B1 chromium nitride | r2SCAN+D4 | elastic constant C33 625 GPa | elastic constant C44 162 GPa | elastic constant C66 162 GPa